Calculated properties

We ran r2SCAN meta-GGA on Sm$_{5}$Zn$_{4}$In in P4/mmm, No. 123 and found that its unit cell volume is 245.6 Å³ and its number of formula units Z is 1.
When NaVTeO6 in P3 is calculated with r²SCAN+rVV10, the unit cell volume (9 atoms) is 111.0 Å³.
We ran r2SCAN meta-GGA on KAgAc2Se4 in R-3m and found that its unit cell volume (hexagonal axes, Z = 3) is 746.9 Å³ and its volume per atom is 31.12 Å³.
We ran HSE06 hybrid DFT on Mg2Cd3ZnO6 in C2 and found that its unit cell volume (Z = 2) is 408.0 Å³.
We ran MS-B86bl on LiNbSe$_{3}$ in R3c, No. 161 and found that its unit cell volume (hexagonal axes, Z = 6) is 684.6 Å³.
When L12 FePt$_{3}$ is calculated with PBE+D3, the unit cell volume is 57.76 Å³ and the number of atoms in the cell is 4.
We ran r²SCAN+rVV10 on B$_{4}$N$_{3}$P in Amm2, No. 38 and found that its unit cell volume (32 atoms) is 337.0 Å³ and its volume per atom is 10.53 Å³.
We ran r2SCAN meta-GGA on Ti$_{2}$InS in R3m, No. 160 and found that its unit cell volume (hexagonal axes) is 212.2 Å³, its number of formula units Z is 3 and its volume per atom is 17.68 Å³.
We ran r2SCAN meta-GGA on Ba$_{2}$AlNbO$_{6}$ (barium aluminum niobate) in Fm$\bar{3}$m, No. 225 and found that its unit cell volume (40 atoms) is 506.8 Å³.
When Ti$_{3}$Zn in Pm$\bar{3}$m, No. 221 is calculated with DFT (PBEsol), the unit cell volume is 62.07 Å³ and the number of atoms in the cell is 4.
We ran r²SCAN+rVV10 on Rb$_{3}$CeP$_{2}$Se$_{8}$ in P2$_{1}$/c, No. 14 and found that its unit cell volume (56 atoms) is 1727 Å³.
When YAgAl$_{4}$Ge$_{2}$ in R$\bar{3}$m, No. 166 is calculated with DFT (PBEsol), the unit cell volume (hexagonal axes) is 469.2 Å³ and the number of atoms in the cell is 24.
We ran r2SCAN meta-GGA on InGa$_{2}$AlSb$_{4}$ in Amm2, No. 38 and found that its unit cell volume is 488.6 Å³ and its number of formula units Z is 2.
We ran MACE-MPA-0 (machine-learned potential) on CrN (chromium mononitride) in I4/mmm, No. 139 and found that its unit cell volume is 34.61 Å³, its number of atoms in the cell is 4 and its volume per atom is 8.653 Å³.
When Fe$_{3}$GaAl$_{2}$ in Pmmm, No. 47 is calculated with r2SCAN meta-GGA, the unit cell volume (Z = 1) is 75.78 Å³.
We ran SCAN+rVV10 on 1T-TiTe2 in P-3m1 and found that its unit cell volume (3 atoms) is 81.57 Å³ and its volume per atom is 27.19 Å³.
We ran BEEF-vdW on α-diantimony tetroxide and found that its unit cell volume (24 atoms) is 330.5 Å³.
When Na$_{2}$TiMo$_{3}$O$_{12}$ in R3, No. 146 is calculated with r2SCAN meta-GGA, the unit cell volume (hexagonal axes) is 671.2 Å³, the number of atoms in the cell is 54 and the volume per atom is 12.43 Å³.
When Rb$_{5}$Mn$_{2}$O$_{8}$(O$_{2}$)$_{2}$ in P$\bar{1}$, No. 2 is calculated with r2SCAN meta-GGA, the unit cell volume is 329.5 Å³ and the number of atoms in the cell is 19.
When CuOF in Pna2$_{1}$, No. 33 is calculated with HSE06+D3(BJ), the unit cell volume (Z = 16) is 520.6 Å³.
We ran r2SCAN meta-GGA on DyGaAl in P63/mmc and found that its unit cell volume is 122.2 Å³ and its number of formula units Z is 2.
When NbRh$_{2}$Sn in I4/mmm, No. 139 is calculated with optPBE-vdW, the unit cell volume (Z = 2) is 132.5 Å³.
We ran r2SCAN meta-GGA on Zr$_{3}$W$_{4}$N$_{12}$ in P4/nbm, No. 125 and found that its unit cell volume (38 atoms) is 509.2 Å³ and its volume per atom is 13.40 Å³.
When LiPdGa2 in Fm-3m is calculated with DFT (PBEsol), the unit cell volume (16 atoms) is 224.9 Å³.
When YAlC in Cmcm, No. 63 is calculated with r2SCAN meta-GGA, the unit cell volume (Z = 4) is 214.9 Å³.
When MgZn$_{2}$S$_{3}$ in Cc, No. 9 is calculated with SevenNet-l3i5 (machine-learned potential), the unit cell volume is 508.0 Å³, the number of formula units Z is 4 and the volume per atom is 21.16 Å³.
We ran r2SCAN meta-GGA on GaAlGeO$_{5}$ in Pc, No. 7 and found that its unit cell volume is 376.9 Å³, its number of atoms in the cell is 32 and its volume per atom is 11.78 Å³.
When C14H14N2O5 in P-1 is calculated with r²SCAN+rVV10, the unit cell volume is 626.5 Å³ and the number of atoms in the cell is 70.
We ran MACE-MPA-0 (machine-learned potential) on Pd$_{2}$Ni$_{2}$SiGe$_{3}$ in Pm, No. 6 and found that its unit cell volume is 117.4 Å³, its number of formula units Z is 1 and its volume per atom is 14.68 Å³.
When SiSn in P3m1, No. 156 is calculated with SevenNet-0 (machine-learned potential), the unit cell volume is 163.0 Å³, the number of atoms in the cell is 6 and the volume per atom is 27.16 Å³.
We ran r2SCAN meta-GGA on Gd$_{9}$Ti$_{6}$TaO$_{28}$ in P1, No. 1 and found that its unit cell volume (Z = 1) is 551.3 Å³.
We ran r2SCAN meta-GGA on Li$_{4}$CuZnO$_{4}$ in Pmm2, No. 25 and found that its unit cell volume is 188.8 Å³, its number of formula units Z is 2 and its volume per atom is 9.440 Å³.